Computed values

r2SCAN meta-GGA predicts that PdIr2Fe (R-3m) has an energy above hull of 114 meV/atom, a cohesive energy of 5.77 eV/atom, a states at Fermi level of 1.10 per eV per atom, an unenhanced Sommerfeld coefficient of 10.36 mJ/(mol K²), a density of 16.33 g/cm³ and a formation energy with spin-orbit coupling of -0.028 eV/atom.